Computed values

When Rb2NaRhI4Br2 (C2/m) is calculated with PBEsol, the unit cell volume is 744.8 Å³ and the number of atoms in the cell is 20. We ran r²SCAN on YScIn6 (P4/mmm) and found that its unit cell volume is 189.2 Å³ and its number of formula units Z is 1.